According to HSE12, elpasolite Cs2CuF6K has a conventional cell volume of 727.8 Å³ and a number of atoms in the cell of 40.

At the r2SCAN level, ErCo2Si2 (space group I4/mmm) shows a volume of the unit cell of 141.5 Å³ and a number of formula units Z of 2.

According to PBEsol, AgYPd2 (space group P4/mmm) has a unit cell volume (Z = 1) of 71.45 Å³.

At the PET-OMat-S (machine-learned potential) level, orthorhombic GePdSi (space group #31) shows a cell volume V of 102.5 Å³ and a number of formula units Z of 2.